DFT results

GGA-PBEsol gives pyrochlore V2Lu2O7 a unit cell volume (88 atoms) of 958.1 Å³ and a volume per atom of 10.89 Å³.
r2SCAN+rVV10 predicts that Nb2CsCl7 (Fdd2, orthorhombic) has a unit cell volume (80 atoms) of 2086 Å³.